YAg2Au4Al (R-3m, rhombohedral) by r2SCAN => width of hyperbolic range 0.00 eV, mean interband ε2 from 800 to 2500 nm 45
VPd7 (Fm-3m, cubic) by r2SCAN (remark: without LO-TO splitting) => top optical phonon 234 cm⁻¹
MgLa3O (Pm-3m, cubic), pressure: 2 GPa by r2SCAN => volume 26.0 Å³ per atom
Na3In(PO4)2 (C2/m, monoclinic), p-type transport by r2SCAN+SOC => Seebeck coefficient at 600 K (doping 1e+18 per cm³) 709 μV/K, Seebeck coefficient at 600 K (doping 1e+19 per cm³) 511 μV/K, Seebeck coefficient at 600 K (doping 1e+20 per cm³) 316 μV/K, Seebeck coefficient at 600 K (doping 1e+21 per cm³) 140 μV/K